| crystal | space group | theory | Cv (T = 50 K) [J/(mol K)] | Cv (T = 100 K) [J/(mol K)] | Cv (T = 200 K) [J/(mol K)] | Cv (T = 298 K) [J/(mol K)] | Cv (T = 600 K) [J/(mol K)] | Cv (T = 1000 K) [J/(mol K)] |
|---|---|---|---|---|---|---|---|---|
| TmCrO3 | Pnma, #62 | r2SCAN+U | 13.0 | 34.5 | 72.5 | 94.0 | 115.5 | 121.0 |
| Ca2Ta2O7 | C2/m, #12 | r2SCAN | 38 | 97 | 172 | 210 | 253 | 266 |